At the r²SCAN+rVV10 level, Na2BiAsSe4 in P2/m shows an electron effective mass along the b axis of 0.12 m₀, an electron effective mass along a of 0.15 m₀ and a m_e* (⊥ ab) of 0.80 m₀.

At the DFT-r2SCAN level, Sr2PuNbO6 in C2/m shows an electron effective mass along the b axis of 0.46 m₀, an electron effective mass at 2° from the c axis of 0.51 m₀ and a CB effective mass m_e* at 2° from the a* direction of 12 m₀.